Computed values

VNiSb2 [Pnma, no. 62], antimony-121 Mössbauer spectra by r2SCAN => average isomer shift relative to InSb 0.38 mm/s
Sb4O5F2 [P2_1, no. 4], antimony-121 Mössbauer spectra by r2SCAN+rVV10 => average isomer shift relative to InSb -4.29 mm/s
Sb2O2S [P2_1/m, no. 11], antimony-121 Mössbauer spectra by r2SCAN+rVV10 => average isomer shift relative to InSb -4.15 mm/s
Mg4Ni5Sb4 [R3m, no. 160], antimony-121 Mössbauer spectra by r2SCAN => average isomer shift relative to InSb 2.13 mm/s
Ba2Ir3CuSb4 [P-4m2], 121Sb Mössbauer spectrum by r2SCAN => average isomer shift relative to InSb 1.42 mm/s
Sr3Pt4Sb4 [Immm, no. 71], antimony-121 Mössbauer spectra by r2SCAN+rVV10 => average isomer shift relative to InSb 1.51 mm/s
Y5BiSb4 [R-3m, no. 166], antimony-121 Mössbauer spectra by r2SCAN+rVV10 => average isomer shift relative to InSb 1.48 mm/s
Sc3Sb2P [Fddd, no. 70], antimony-121 Mössbauer spectra by r2SCAN => average isomer shift relative to InSb 1.17 mm/s
AgAuSb4 [P2/m, no. 10], antimony-121 Mössbauer spectra by r2SCAN+rVV10 => average isomer shift relative to InSb -1.94 mm/s